Calculated properties

Q: What does DFT (r2SCAN) give for MgCdTeSe [R3m] (remark: signs depend on the cell's orientation)?
A: The d33 coefficient for second-harmonic generation is -26.9 pm/V, the d22 coefficient for second-harmonic generation is 15.6 pm/V and the d31 coefficient for second-harmonic generation is 4.44 pm/V.

Task: estimate the DFT (r2SCAN) result for SeTeZn$_2$ [P3m1, no. 156] (remark: signs depend on the cell's orientation).
Answer: d33 coefficient for second-harmonic generation -47.7 pm/V, d31 coefficient for second-harmonic generation 11.0 pm/V and d22 coefficient for second-harmonic generation -10.3 pm/V

Q: What does DFT (r2SCAN) give for Al$_2$Se$_6$Zn$_3$ [R3, no. 146] (remark: signs depend on the cell's orientation)?
A: The d33 coefficient for second-harmonic generation is 14.4 pm/V, the d31 coefficient for second-harmonic generation is -7.07 pm/V, the d11 coefficient for second-harmonic generation is -2.65 pm/V and the d22 coefficient for second-harmonic generation is -0.11 pm/V.

Task: estimate the DFT (r2SCAN) result for Pb5Zr2Ti3O15 [Pmm2] (remark: signs depend on the cell's orientation).
Answer: d31 coefficient for second-harmonic generation -14.2 pm/V, d32 coefficient for second-harmonic generation -12.9 pm/V and d33 coefficient for second-harmonic generation 0.68 pm/V

Task: estimate the DFT (r2SCAN) result for Y3CuSiS7 [P63] (remark: signs depend on the cell's orientation).
Answer: d33 coefficient for second-harmonic generation 6.10 pm/V and d31 coefficient for second-harmonic generation 0.22 pm/V

Task: estimate the DFT (r2SCAN) result for Ba8ZrTi7O24 [I4mm] (remark: signs depend on the cell's orientation).
Answer: d31 coefficient for second-harmonic generation -8.95 pm/V and d33 coefficient for second-harmonic generation -7.86 pm/V

Task: estimate the DFT (r2SCAN) result for PtGeS [Pca21] (remark: signs depend on the cell's orientation).
Answer: d33 coefficient for second-harmonic generation -60.1 pm/V, d31 coefficient for second-harmonic generation 21.3 pm/V and d32 coefficient for second-harmonic generation 21.0 pm/V

Q: What does DFT (r2SCAN) give for δ-B$_2$H$_8$Mg (remark: signs depend on the cell's orientation)?
A: The d33 coefficient for second-harmonic generation is 0.53 pm/V and the d31 coefficient for second-harmonic generation is -0.31 pm/V.

Task: estimate the DFT (r2SCAN) result for Ca$_2$La$_2$MgO$_{12}$Ti$_3$ [P1, no. 1] (remark: signs depend on the cell's orientation).
Answer: d11 coefficient for second-harmonic generation -5.85 pm/V, d22 coefficient for second-harmonic generation -2.68 pm/V, d32 coefficient for second-harmonic generation -1.54 pm/V, d31 coefficient for second-harmonic generation 1.22 pm/V, d13 coefficient for second-harmonic generation -0.96 pm/V and d23 coefficient for second-harmonic generation -0.68 pm/V

Q: What does DFT (r2SCAN) give for Bi$_3$NbO$_7$ [C222$_1$, no. 20] (remark: signs depend on the cell's orientation)?
A: The d14 coefficient for second-harmonic generation is -0.25 pm/V.

Q: What does DFT (r2SCAN) give for pyrargyrite Ag$_3$S$_3$Sb (remark: signs depend on the cell's orientation)?
A: The d33 coefficient for second-harmonic generation is 39.4 pm/V, the d31 coefficient for second-harmonic generation is -7.94 pm/V and the d22 coefficient for second-harmonic generation is -1.69 pm/V.

Q: What does DFT (r2SCAN) give for BaO$_9$TeW$_2$ [P2$_1$, no. 4] (remark: signs depend on the cell's orientation)?
A: The d23 coefficient for second-harmonic generation is -1.94 pm/V, the d14 coefficient for second-harmonic generation is 1.27 pm/V, the d22 coefficient for second-harmonic generation is -0.95 pm/V and the d16 coefficient for second-harmonic generation is 0.47 pm/V.